First-principles data

According to DFT-r2SCAN, V2MnNiIr2Al2 in P-4m2 has a cell volume V (Z = 1) of 106.0 Å³.
At the r2SCAN+rVV10 level, orthorhombic RbCeFeS3 in Cmcm, no. 63 shows a unit cell volume of 631.2 Å³, a number of atoms in the cell of 24 and a volume per atom of 26.30 Å³.
At the DFT-r2SCAN level, MgAu$_8$Ga$_2$ in P-1, #2 shows a unit cell volume of 193.9 Å³ and a number of formula units Z of 1.
At the DFT-PBEsol level, Sc$_2$TiN$_2$O$_2$ in P-6m2, #187 shows a cell volume V of 81.38 Å³ and a number of atoms in the cell of 7.